Calculated properties

When La₄GeAs₂S (space group P2/m) is calculated with r2SCAN+rVV10, the average partial charge on lanthanum by Bader partitioning is 1.63 e, the average partial charge on germanium by Bader partitioning is -1.73 e, the average partial charge on arsenic by Bader partitioning is -1.68 e and the average partial charge on sulfur by Bader partitioning is -1.43 e.

When SrMg₃(CO₃)₄ (space group R32) is calculated with r2SCAN, the longitudinal e_max is 0.47 C/m2, the longitudinal piezoelectric d constant maximised over direction is 6.8 pC/N, the maximum shear piezoelectric charge constant is 16.1 pC/N, the hydrostatic charge coefficient dh (absolute value) is 0.0 pC/N, the largest longitudinal piezoelectric voltage constant is 86.9 mV m/N and the largest squared thickness coupling factor is 1.5 %.

We ran r2SCAN+rVV10 with HSE06 band edges on the 2D heterostructure Cu₂WS₄/MoTe₂ (remark: this method failed a lab check: barrier for holes) and found that its valence band lineup (MoTe₂ measured from Cu₂WS₄) is 1.203 eV.

When MgC2O4 (space group P21/c) is calculated with r2SCAN, the electron DOS mass mde is 3.4 m0, the 300 K effective density of conduction-band states NC is 1.6e+20 per cm³, the energy offset of the second conduction band from the first is 0.58 eV, the effective hole mass is 2.3 m0, the hole density-of-states effective mass is 2.3 m0 and the valence-band effective DOS at 300 K is 8.7e+19 per cm³.